DFT results

triclinic MgInSi in P1̄, #2 / r2SCAN / volume of the conventional unit cell (Z = 24): 1585 Å³ / volume per atom: 22.01 Å³
trigonal Mg₃Ni₂CuH₃ in P3̄m1, #164 / r2SCAN / unit cell volume: 93.96 Å³ / number of formula units Z: 1
hexagonal CdIn₂HfO₆ in P6̄m2, #187 / r2SCAN / cell volume: 138.5 Å³ / number of formula units Z: 1 / volume per atom: 13.85 Å³
orthorhombic CdSiPBi in I2₁2₁2₁, #24 / PBEsol / cell volume: 418.4 Å³ / number of atoms in the cell: 16
orthorhombic germane in P2₁2₁2₁, #19 / r2SCAN+rVV10 (remark: doubtful: two programs disagree under rev-vdW-DF2) / cell volume V (Z = 4): 247.6 Å³
tetragonal ordered Ba₀.₅Sr₀.₅Ni₂P₂ in P4/mmm, #123 / r2SCAN / unit cell volume (10 atoms): 175.5 Å³ / volume per atom: 17.55 Å³
GeSi2 in P-3m1 / PET-OMat-S (machine-learned potential) / cell volume (Z = 2): 128.3 Å³
tetragonal AgIn₃Sb₂Te₂ in P4̄m2, #115 / BLYP / unit cell volume (Z = 1): 308.3 Å³
rock salt gadolinium nitride / vdW-DF3-opt2 / unit cell volume: 121.7 Å³ / number of formula units Z: 4
tetragonal Cs₃AgTe in P4/nmm, #129 / r2SCAN / unit cell volume (10 atoms): 538.0 Å³
orthorhombic HfAu₃ in Pmmn, #59 / rev-vdW-DF2 / volume of the unit cell (8 atoms): 143.8 Å³ / volume per atom: 17.97 Å³
tetragonal ZrCdGa₂ in P4/mmm, #123 / PET-OMat-S (machine-learned potential) / unit-cell volume (4 atoms): 74.92 Å³ / volume per atom: 18.73 Å³
monoclinic Ga₂AlPAs₂ in Cm, #8 / PBEsol / unit-cell volume (12 atoms): 262.7 Å³
hexagonal Ti₃Ru₃GeSi₂ in P6̄2m, #189 / OFR2 / volume of the conventional unit cell: 129.7 Å³ / number of formula units Z: 1
PrCr2Si2C in P4/mmm / r2SCAN+rVV10 / volume of the unit cell (Z = 1): 87.54 Å³
rhombohedral HfZrRh₂Sb₂ in R3m, #160 / LAK / unit cell volume (hexagonal axes): 385.5 Å³ / number of formula units Z: 3